DFT results

We ran r2SCAN meta-GGA on CaFe2O4-type BaDy2O4 and found that its vibrational free energy (50 K) is 49 meV/atom, its vibrational free energy (100 K) is 46 meV/atom, its vibrational free energy (200 K) is 33 meV/atom, its vibrational free energy (298 K) is 11 meV/atom, its vibrational free energy (600 K) is -96 meV/atom and its vibrational free energy (1000 K) is -295 meV/atom.
When Bi3FeO7 [P21] is calculated with r²SCAN+U, the vibrational free energy (50 K) is 53 meV/atom, the vibrational free energy (100 K) is 50 meV/atom, the vibrational free energy (200 K) is 37 meV/atom, the vibrational free energy (298 K) is 15 meV/atom, the vibrational free energy (600 K) is -90 meV/atom and the vibrational free energy (1000 K) is -286 meV/atom.
When CLiNS [No. 62] is calculated with r²SCAN+rVV10, the vibrational free energy (50 K) is 84 meV/atom, the vibrational free energy (100 K) is 82 meV/atom, the vibrational free energy (200 K) is 71 meV/atom, the vibrational free energy (298 K) is 52 meV/atom, the vibrational free energy (600 K) is -41 meV/atom and the vibrational free energy (1000 K) is -218 meV/atom.
We ran r2SCAN meta-GGA on Al2GeSe [No. 122] and found that its vibrational free energy (50 K) is 40 meV/atom, its vibrational free energy (100 K) is 37 meV/atom, its vibrational free energy (200 K) is 21 meV/atom, its vibrational free energy (298 K) is -4 meV/atom, its vibrational free energy (600 K) is -124 meV/atom and its vibrational free energy (1000 K) is -340 meV/atom.
We ran r²SCAN+rVV10 on K2NiF4-type Cs2CdCl4 [I4/mmm] and found that its vibrational free energy (50 K) is 18 meV/atom, its vibrational free energy (100 K) is 10 meV/atom, its vibrational free energy (200 K) is -20 meV/atom, its vibrational free energy (298 K) is -62 meV/atom, its vibrational free energy (600 K) is -235 meV/atom and its vibrational free energy (1000 K) is -524 meV/atom.
We ran r2SCAN meta-GGA on CaO6TeTi [No. 149] and found that its vibrational free energy (50 K) is 73 meV/atom, its vibrational free energy (100 K) is 71 meV/atom, its vibrational free energy (200 K) is 64 meV/atom, its vibrational free energy (298 K) is 49 meV/atom, its vibrational free energy (600 K) is -30 meV/atom and its vibrational free energy (1000 K) is -190 meV/atom.
When Ca4GeSe5 [No. 79] is calculated with r²SCAN+rVV10, the vibrational free energy (50 K) is 26 meV/atom, the vibrational free energy (100 K) is 22 meV/atom, the vibrational free energy (200 K) is 0.0 meV/atom, the vibrational free energy (298 K) is -33 meV/atom, the vibrational free energy (600 K) is -177 meV/atom and the vibrational free energy (1000 K) is -427 meV/atom.
When FHfN [No. 14] is calculated with r2SCAN meta-GGA, the vibrational free energy (50 K) is 63 meV/atom, the vibrational free energy (100 K) is 61 meV/atom, the vibrational free energy (200 K) is 50 meV/atom, the vibrational free energy (298 K) is 32 meV/atom, the vibrational free energy (600 K) is -61 meV/atom and the vibrational free energy (1000 K) is -241 meV/atom.
We ran r²SCAN+U on NaV(SO4)2 [C2/m] and found that its vibrational free energy (50 K) is 92 meV/atom, its vibrational free energy (100 K) is 90 meV/atom, its vibrational free energy (200 K) is 81 meV/atom, its vibrational free energy (298 K) is 66 meV/atom, its vibrational free energy (600 K) is -11 meV/atom and its vibrational free energy (1000 K) is -165 meV/atom.
When BaF6Mg2 [No. 123] is calculated with r2SCAN meta-GGA, the vibrational free energy (50 K) is 50 meV/atom, the vibrational free energy (100 K) is 48 meV/atom, the vibrational free energy (200 K) is 36 meV/atom, the vibrational free energy (298 K) is 16 meV/atom, the vibrational free energy (600 K) is -87 meV/atom and the vibrational free energy (1000 K) is -280 meV/atom.
We ran r2SCAN meta-GGA on Sc4Ge2O [I4/mmm] and found that its vibrational free energy (50 K) is 39 meV/atom, its vibrational free energy (100 K) is 36 meV/atom, its vibrational free energy (200 K) is 20 meV/atom, its vibrational free energy (298 K) is -6 meV/atom, its vibrational free energy (600 K) is -128 meV/atom and its vibrational free energy (1000 K) is -347 meV/atom.
When Fe5Si [No. 164] is calculated with r2SCAN meta-GGA, the vibrational free energy (50 K) is 44 meV/atom, the vibrational free energy (100 K) is 42 meV/atom, the vibrational free energy (200 K) is 31 meV/atom, the vibrational free energy (298 K) is 10 meV/atom, the vibrational free energy (600 K) is -96 meV/atom and the vibrational free energy (1000 K) is -294 meV/atom.